Calculated properties

Y2MgSnN (P4/mmm) by DFT (r2SCAN) -> calculated band gap 0.0 eV
Ba₃Sr₄ (101) (I4/mmm, #139), 9.5 Å film by hybrid DFT (HSE06) -> calculated band gap 0.0 eV
LiAlSi (F4̄3m, #216) by DD-RSH-CAM -> calculated band gap 0.4 eV
Zr₂TiSn₂Se₁₀ (P3m1, #156), -0.8% uniaxial strain along [1-100] by MVS -> calculated band gap 0.4 eV
CaLa(O₂)₂F (Cmcm, #63) by DFT (r2SCAN) -> calculated band gap 3.4 eV
lead(IV) oxide (PbO₂) (P2₁/m, #11) by hybrid DFT (HSE06) -> calculated band gap 2.3 eV; vs experiment: PbO2 (β, P42/mnm): optical gap = 1.7 eV
AgGaSnSe₄ (I4̄, #82) by hybrid DFT (HSE06) -> calculated band gap 1.8 eV; vs experiment: AgGaSnSe4 (tetragonal): band gap = 1.7 eV
YNi₃Cu₂ (P6/mmm, #191) by hybrid DFT (HSE06) -> calculated band gap 0.0 eV
Sr₂Sn₂N (P2₁/m, #11) by hybrid DFT (HSE06) -> calculated band gap 0.0 eV
C₆H₈N₄O₂ (P2₁/c, #14) by hybrid DFT (HSE06) -> calculated band gap 1.2 eV
calcium pyroniobate (Ca₂Nb₂O₇) (C2/m, #12) by hybrid DFT (HSE06) -> calculated band gap 5.7 eV; vs experiment: Ca2Nb2O7 (phase not stated): band gap = 4.3 eV (powder)
InSnSb (P6₃mc, #186) by HISS -> calculated band gap 0.0 eV